Computed values

Eu₃NbO₆ (P2₁/c) / r²SCAN / local magnetic moment on Nb: 0.04 μB
SnS (100) surface (I4/m), 16.6 Å slab / HSE06 / γ_surf: 0.0 J m-2
TaMo₂ (P3̄m1) / r²SCAN / volume per atom: 16 Å³ per atom
FrMnP (P4/nmm) / r2SCAN+rVV10 / phosphorus electric field gradient (V_zz): -0.32 ×10²¹ V/m² / η_Q(P): 0.00
LaMg₃Pt₂ (Immm) / r²SCAN / Mg–Pt nearest-neighbor distance: 2.68 angstrom / La–Pt nearest-neighbor distance: 3.10 angstrom
2H-CdI₂, nanosheet, 1 ML / r²SCAN / surface ionization energy: 6.6 eV
KGaSb4 (Pnma) / phonons at Γ and the response to a field (r2SCAN) / total (electronic + ionic) dielectric constant passed to AMSET: 13.6 / effective POP energy: 14 meV
BaLa₂Co (R3̄m) / r²SCAN / convex hull distance ΔE_hull: 113 meV/atom / cohesion energy: 3.59 eV atom⁻¹ / density: 5.22 g/cm³
Ba₂SiO₂S₂ (P2₁/m) / HSE06 / calculated band gap: 4.5 eV
Ti6Ga2C (Fm-3m) / r²SCAN / orbital-resolved DOS at E_F for Ti 3d (eV⁻¹ per Ti atom): 1.22 / orbital-resolved DOS at E_F for Ga 4s (eV⁻¹ per Ga atom): 0.007 / orbital-resolved DOS at E_F for Ga 4p (eV⁻¹ per Ga atom): 0.22 / orbital-resolved DOS at E_F for C 2p (eV⁻¹ per C atom): 0.11
TiV₃O₈ (Cc) / r2SCAN+U / electron effective mass: 3.00 m_e
α-Ti₃SiC₂(0001) deposited on hexagonal CdS(101̄0) / r2SCAN+rVV10 / minimum interfacial distance: 2.43 angstrom / interface dipole Δ: -0.26 eV